r2SCAN meta-GGA predicts that the (100) surface of Sr2CaMg (P4mm) (ending in half a plane of SrCa over SrMg) has a work function of 2.80 eV.
r2SCAN+rVV10 gives cubic HoTl(110) on an orthorhombic germanium monosulfide (001) substrate a shortest interatomic distance across the interface of 2.61 angstrom and an interface dipole of -0.40 eV.
r2SCAN+U gives VOF2 (Cc) a calculated band gap E_g of 1.70 eV.
r2SCAN meta-GGA gives a neutral Sc vacancy (next to 3 As, 2 S and 1 Se) in Sc6As3SeS2 (C2/m) (36-atom cell, from the pure elements) a defect formation energy of 2.30 eV.